Formula, Space group, Functional, Result
InGaTe2, P63mc, r2SCAN+rVV10, unit-cell volume 264.6 Å³; number of atoms in the cell 8
Sr2RuSnO6, "P4/mcc, No. 124", SevenNet-0 (machine-learned potential), cell volume V 265.1 Å³; number of formula units Z 2
HgCd4S5, "R3m, No. 160", DFT-r2SCAN, cell volume (hexagonal axes) 763.8 Å³; number of formula units Z 3
Li2HfTiIr2Ge2, "P-4m2, No. 115", DFT-r2SCAN, unit cell volume 115.3 Å³; number of formula units Z 1
cerium tetraboride, "P4/mbm, No. 127", B3LYP, unit cell volume 220.6 Å³; number of formula units Z 4
Fe2AlB2 MAB phase, -, DFT-PBEsol, unit cell volume 88.79 Å³; number of formula units Z 2
Ga4Se3S, P3m1, PBE+D3(BJ), volume of the unit cell 190.8 Å³; number of formula units Z 1; volume per atom 23.85 Å³
Pb2Sb2O7, C2/m, Hartree-Fock, unit cell volume 409.0 Å³; number of atoms in the cell 22; volume per atom 18.59 Å³
cubic perovskite lanthanum titanium trioxide, -, DFT-r2SCAN, conventional cell volume (Z = 1) 60.98 Å³
YNi4GaAl2, "R-3m, No. 166", DFT-PBEsol, unit-cell volume (hexagonal axes) 338.5 Å³; number of formula units Z 3
MgZn2F6, P-31m, DFT-r2SCAN, conventional cell volume (Z = 1) 99.76 Å³
K2HgO2, "I4/mmm, No. 139", DFT-PBEsol, unit-cell volume (10 atoms) 208.5 Å³
Sn3PbS4, Pm-3m, DFT-PBEsol, cell volume (8 atoms) 192.3 Å³; volume per atom 24.04 Å³
W4Cr, "R-3m, No. 166", DFT-r2SCAN, "volume of the unit cell (hexagonal axes, Z = 3) 226.6 Å³"
Co2ZrSn, "P63/mmc, No. 194", DFT-r2SCAN, cell volume V 129.8 Å³; number of formula units Z 2; volume per atom 16.23 Å³
Ga2SbCl, "R-3m, No. 166", DFT-PBE, "cell volume V (hexagonal axes, Z = 3) 316.4 Å³"